DFT results

BeAu2SiSe4 (I-42m)
functional: optPBE-vdW
volume of the unit cell (16 atoms): 369.9 Å³

MgCdZn2O4 (Amm2)
functional: r²SCAN+D3(BJ)
volume of the unit cell: 213.5 Å³
number of formula units Z: 2
volume per atom: 13.35 Å³

ReWSe4 (P-3m1)
functional: rev-vdW-DF2
volume of the unit cell: 244.1 Å³
number of atoms in the cell: 12
volume per atom: 20.34 Å³

α-SnS (Pnma)
functional: r²SCAN+rVV10
volume of the unit cell: 197.1 Å³
number of atoms in the cell: 8
volume per atom: 24.63 Å³

Mg3HfTi2N6 (C2/m)
functional: MACE-MPA-0 (machine-learned potential)
volume of the unit cell: 249.7 Å³
number of formula units Z: 2

Mn5Cl12 (P-1)
functional: r²SCAN+U
volume of the unit cell (17 atoms): 391.9 Å³

SnC (P63mc)
functional: WC
volume of the unit cell (Z = 4): 127.1 Å³
volume per atom: 15.89 Å³

ScPt2In (P4/mmm)
functional: LDA
volume of the unit cell (Z = 1): 67.87 Å³